Calculations on Co2(OH)3Cl [C2/m] with r2SCAN+U yield an isochoric specific heat at 298 K of 0.712 J/(g K).
Calculations on RbNbO(AsO4)Cl [P4/nmm] with r2SCAN yield an isochoric specific heat at 298 K of 0.472 J/(g K).
With r2SCAN+U, we obtain for Ag3CrF6 [R-3c] an isochoric specific heat at 298 K of 0.452 J/(g K).
With r2SCAN+rVV10, we obtain for ilmenite-type TiSnO3 an isochoric specific heat at 298 K of 0.451 J/(g K).
Calculations on Sc2Se2S [C2/m] with r2SCAN yield an isochoric specific heat at 298 K of 0.413 J/(g K).
Calculations on NaNpO2(CO3) [Pmn21] with r2SCAN yield an isochoric specific heat at 298 K of 0.397 J/(g K).
With r2SCAN, we obtain for ScNb3(PO4)6 [R3] an isochoric specific heat at 298 K of 0.609 J/(g K).
Calculations on In2(N2H6)F8·2H2O [P-1] with r2SCAN+rVV10 yield an isochoric specific heat at 298 K of 0.719 J/(g K).
Calculations on BN [F-43m] with r2SCAN yield an isochoric specific heat at 298 K of 0.634 J/(g K).
Calculations on RbAgZrSeS2 [P21/m] with r2SCAN+rVV10 yield an isochoric specific heat at 298 K of 0.330 J/(g K).
Calculations on NiSeO3 [Pnma] with r2SCAN+U yield an isochoric specific heat at 298 K of 0.513 J/(g K).
Calculations on alpha-TiNBr [Pmmn] with r2SCAN+rVV10 yield an isochoric specific heat at 298 K of 0.424 J/(g K).
With r2SCAN+rVV10, we obtain for CuS2O6F2 [P-1] an isochoric specific heat at 298 K of 0.686 J/(g K).
With r2SCAN+U, we obtain for BaCaFe4O7 [Cc] an isochoric specific heat at 298 K of 0.512 J/(g K).
With r2SCAN+rVV10, we obtain for Pb2CdO2Br2 [C2/m] an isochoric specific heat at 298 K of 0.224 J/(g K).
With r2SCAN+rVV10, we obtain for RbTmS2 [R-3m] an isochoric specific heat at 298 K of 0.294 J/(g K).
Calculations on NiMnSe2 [P-3m1] with r2SCAN yield an isochoric specific heat at 298 K of 0.352 J/(g K).
Calculations on SnSi2O6 [C2/c] with r2SCAN yield an isochoric specific heat at 298 K of 0.527 J/(g K).
Calculations on Ag2MgP2S6 [C2/c] with r2SCAN+rVV10 yield an isochoric specific heat at 298 K of 0.478 J/(g K).
With r2SCAN+U, we obtain for MgVF6 [P-1] an isochoric specific heat at 298 K of 0.849 J/(g K).
With r2SCAN, we obtain for RbZn(SO4)Cl [P21/c] an isochoric specific heat at 298 K of 0.520 J/(g K).
With r2SCAN+U, we obtain for VSiF6 [R-3] an isochoric specific heat at 298 K of 0.767 J/(g K).
With r2SCAN, we obtain for SrAlIO6 [P-31c] an isochoric specific heat at 298 K of 0.469 J/(g K).
Calculations on Bi2MgTe4 [R-3m] with r2SCAN+rVV10 yield an isochoric specific heat at 298 K of 0.179 J/(g K).
Calculations on CaBr2·6H2O [P321] with r2SCAN+rVV10 yield an isochoric specific heat at 298 K of 0.966 J/(g K).
With r2SCAN, we obtain for Ba2Sb2O7 [Imma] an isochoric specific heat at 298 K of 0.346 J/(g K).
Calculations on CsIn5S8 [C2/m] with r2SCAN yield an isochoric specific heat at 298 K of 0.337 J/(g K).
With r2SCAN+U, we obtain for BaNiMo2O8 [R-3] an isochoric specific heat at 298 K of 0.439 J/(g K).
With r2SCAN+rVV10, we obtain for GdFe(CN)6·4H2O [Cmcm] an isochoric specific heat at 298 K of 0.887 J/(g K).
With r2SCAN, we obtain for BaHf4(PO4)6 [R-3] an isochoric specific heat at 298 K of 0.405 J/(g K).
With r2SCAN, we obtain for Sc2SeS2 [Immm] an isochoric specific heat at 298 K of 0.488 J/(g K).
Calculations on LaMg3As3 [R-3] with r2SCAN+rVV10 yield an isochoric specific heat at 298 K of 0.372 J/(g K).